DFT results

Task: estimate the DFT-r2SCAN result for MgO8Zn7 (P3m1).
Answer: energy offset between the first and second valence bands 0.00 eV

Task: estimate the r²SCAN+rVV10 result for C13H12N2O4S2 (P-1).
Answer: energy offset between the first and second valence bands 0.21 eV

Q: What does r²SCAN+rVV10 give for NaPrTe2 (Fd-3m)?
A: The energy offset between the first and second valence bands is 0.00 eV.

Q: What does DFT-r2SCAN give for CdLi2O4Si (Pmn2_1)?
A: The energy offset between the first and second valence bands is 0.00 eV.

Task: estimate the DFT-r2SCAN result for Rb2CaV2O7 (P21/c).
Answer: energy offset between the first and second valence bands 0.00 eV

Task: estimate the DFT-r2SCAN result for CsGaO4Si (P6_3).
Answer: energy offset between the first and second valence bands 0.00 eV

Task: estimate the r²SCAN+rVV10 result for Br2CdH2Se (Cmc2_1).
Answer: energy offset between the first and second valence bands 0.03 eV

Task: estimate the r²SCAN+rVV10 result for Sr3AlP3 (Cmce).
Answer: energy offset between the first and second valence bands 0.00 eV

Q: What does r²SCAN+rVV10 give for Sr6AsN2Cl3 (C2/m)?
A: The energy offset between the first and second valence bands is 0.00 eV.

Q: What does r²SCAN+rVV10 give for C13H12ClN3O4 (C2/c)?
A: The energy offset between the first and second valence bands is 0.09 eV.

Q: What does DFT-r2SCAN give for Ge2HfNa2O7 (P-1)?
A: The energy offset between the first and second valence bands is 0.04 eV.

Q: What does r²SCAN+rVV10 give for AsCl6RbSr (P312)?
A: The energy offset between the first and second valence bands is 0.82 eV.

Q: What does r²SCAN+rVV10 give for Y3Ag4ScS8 (R-3m)?
A: The energy offset between the first and second valence bands is 0.00 eV.

Q: What does r²SCAN+rVV10 give for NaRb3S6Th2 (C2/m)?
A: The energy offset between the first and second valence bands is 0.00 eV.

Q: What does DFT-r2SCAN give for Ag5BF8 (I-4)?
A: The energy offset between the first and second valence bands is 0.12 eV.

Task: estimate the DFT-r2SCAN result for GeNa2S4Sr (R3c).
Answer: energy offset between the first and second valence bands 0.00 eV